DFT results

Q: What does r2SCAN+rVV10 give for MgAl2O4 spinel?
A: The unit cell volume is 525.8 Å³ and the number of formula units Z is 8.

Task: estimate the PBEsol result for Y2ScAlN4 [I4/mmm].
Answer: conventional cell volume (16 atoms) 197.7 Å³ and volume per atom 12.36 Å³

Q: What does HSE06+D3(BJ) give for LiO2I [Cmcm]?
A: The unit cell volume (16 atoms) is 243.3 Å³ and the volume per atom is 15.21 Å³.

Q: What does r2SCAN give for cubic BaPbO3 [Pm-3m]?
A: The cell volume V is 79.41 Å³ and the number of formula units Z is 1.

Task: estimate the r2SCAN+rVV10 result for RbCu2Cl3 [Cmcm].
Answer: unit cell volume 565.4 Å³, number of formula units Z 4 and volume per atom 23.56 Å³

Task: estimate the r2SCAN result for ZrN2 [I4/mcm].
Answer: unit-cell volume (Z = 4) 120.5 Å³

Task: estimate the r2SCAN result for ZnPdScF7 [C222_1].
Answer: unit cell volume 520.0 Å³ and number of atoms in the cell 40

Q: What does GFN1-xTB (tight binding) give for SiGe [P63/mmc]?
A: The conventional cell volume (4 atoms) is 74.34 Å³ and the volume per atom is 18.58 Å³.

Q: What does r2SCAN give for LiPN2 [Pca2_1]?
A: The volume of the unit cell (32 atoms) is 297.3 Å³.

Q: What does PET-MAD-S 1.6 (machine-learned potential) give for AuCaSb [F-43m]?
A: The volume of the conventional unit cell is 309.4 Å³ and the number of atoms in the cell is 12.

Q: What does r2SCAN+rVV10 give for MgIn2Se4 [Imma]?
A: The volume of the unit cell is 713.2 Å³, the number of atoms in the cell is 28 and the volume per atom is 25.47 Å³.

Q: What does PBEsol give for CsRb3H4 [Pm-3m]?
A: The cell volume is 219.5 Å³, the number of formula units Z is 1 and the volume per atom is 27.43 Å³.

Task: estimate the r2SCAN-L result for rock-salt InP [Fm-3m].
Answer: unit cell volume (8 atoms) 167.0 Å³

Task: estimate the MACE-MPA-0 (machine-learned potential) result for ScB3O6 [C2].
Answer: volume of the unit cell (20 atoms) 238.8 Å³ and volume per atom 11.94 Å³

Task: estimate the r2SCAN+U result for FeTaV2O8 [Imm2].
Answer: unit cell volume (24 atoms) 251.3 Å³

Task: estimate the r2SCAN result for Ca2PdAl12 [P4/nbm].
Answer: volume of the unit cell (Z = 2) 589.2 Å³